DFT results

## LaMgCuGa$_2$ (I-4m2)
r2SCAN results
shortest Ga–Ga distance: 2.49 Å
distance between the nearest copper and gallium atoms: 2.62 Å
distance between the nearest magnesium and gallium atoms: 2.62 Å
distance between the nearest lanthanum and gallium atoms: 3.30 Å

## K2C2 (I41/acd)
r2SCAN results
electron band mass: 1.30 mₑ

## Rb$_2$Cd$_3$(SO$_4$)$_3$(OH)$_2$·2H$_2$O (Cmc2$_1$)
r2SCAN results
ΔE$_{hull}$: 12 meV per atom
cohesive energy: 3.93 eV/atom
volumetric mass density: 3.75 g/cm3

## InSb$_3$Se$_6$ (P2$_1$/m)
r²SCAN+rVV10 results
compression modulus: 27 GPa

## CePtSn (Pnma)
r2SCAN results
44 component of the elastic stiffness tensor in Voigt notation: 44.2 GPa
55 component of the elastic stiffness tensor in Voigt notation: 37.5 GPa
66 component of the elastic stiffness tensor in Voigt notation: 38.6 GPa

## Ni$_2$B(101)/Ca$_3$AsN(100) interface
r²SCAN+rVV10 results
remark: this method failed a lab check: work of separation
ideal work of separation (W$_{sep}$): 2.09 J/m²

## MoCu3S4 (P-43m)
PET-OMat-S (machine-learned potential) results
Hill-averaged shear modulus G$_H$: 26.22 GPa
Hill-averaged Young's modulus: 65.87 GPa
elastic stiffness constant C$_{11}$: 95.68 GPa
elastic stiffness constant C$_{12}$: 19.70 GPa
elastic stiffness constant C$_{44}$: 20.38 GPa
Poisson's ratio (Hill): 0.256

## CuV2S4 (Fd-3m), double counting: fixed, bands: pbesol, kelvin: 600
PBEsol+DMFT at 600 K with a fixed double counting results
magnetic-ion contribution to the states at the poorer edge of the DMFT gap (0 if there is no gap or a wide band sets it): 0.00 %

## CaGaO(BO$_3$) (Ccc2), hydrogen interstitial defect
r²SCAN with HSE06 band edges results
charge-state transition level (+/−) referenced to the VBM: 4.33 eV
charge-state transition level (+/−) under the CBM: 1.53 eV

## Ca$_2$ZnN$_2$ (I4/mmm)
r2SCAN results
average longitudinal optical (LO) phonon energy: 57 meV

## Mn$_2$FeCoNi$_2$ (P4mm)
r2SCAN results
computed band-gap energy: 0.0 eV

## crystalline W$_3$Ir in contact with amorphous HfO$_2$, with 7 interfacial O atoms per nm²
r²SCAN with HSE06 band edges results
remark: a learned potential made the glass; doubtful
hole barrier height: 3.107 eV